Calculated properties

Within r²SCAN+D4, 2H-WSe$_{2}$ (P6$_{3}$/mmc, hexagonal) is found to have an exfoliation energy of 20.7 meV/Å² and a non-dispersion part of the exfoliation energy of 4.19 meV/Å².

Within r²SCAN+rVV10, Cr2 Mn1 O8 (C2/m, monoclinic) is found to have an exfoliation energy of 17.4 meV/Å².

NbNi2TeSe2 (P21/m) was studied in r²SCAN+rVV10, where its exfoliation energy equals 20.1 meV/Å², its energy of exfoliation equals 64 meV/atom, its exfoliation energy relative to a lower-energy bulk stacking equals 22.6 meV/Å², its single-layer electronic density of states at the Fermi energy equals 0.45 per eV per atom and its monolayer WF equals 4.99 eV.

Within r²SCAN+rVV10, Sb3 Sc1 Te6 (R-3m, rhombohedral) is found to have an exfoliation energy of 18.7 meV/Å² and a non-dispersion part of the exfoliation energy of 4.3 meV/Å².

Within r²SCAN+rVV10, Ni1 Se7 Ta2 (C2/m, monoclinic) is found to have an exfoliation energy of 23.3 meV/Å², an energy of exfoliation of 76 meV/atom, a single-layer electronic density of states at the Fermi energy of 0.13 per eV per atom, a VB–CB overlap (monolayer) of 0.13 eV and a monolayer WF of 5.17 eV.

Within r²SCAN+rVV10, Co2RuTa4Se12 (C2/m) is found to have an exfoliation energy of 22.4 meV/Å², an energy of exfoliation of 72 meV/atom, a single-layer electronic density of states at the Fermi energy of 0.20 per eV per atom, a monolayer WF of 5.28 eV and a single-layer total magnetization of 1.18 μB per formula unit.

Within r²SCAN+U+rVV10, Cr2 F10 Xe1 (P-1, triclinic) is found to have an exfoliation energy of 17.4 meV/Å², an energy of exfoliation of 31 meV/atom and a monolayer ionization energy of 7.83 eV.

TiP2Se6 (R3) was studied in r²SCAN+rVV10, where its exfoliation energy equals 15.7 meV/Å² and its non-dispersion part of the exfoliation energy equals 3.1 meV/Å².